With Stillinger-Weber (force field), we obtain for Cd₃SSeTe (space group Imm2, no. 44) a volume of the conventional unit cell (Z = 2) of 343.7 Å³.

With r2SCAN+rVV10, we obtain for MoSi₂ (space group Cmcm, no. 63) a unit cell volume (12 atoms) of 161.8 Å³.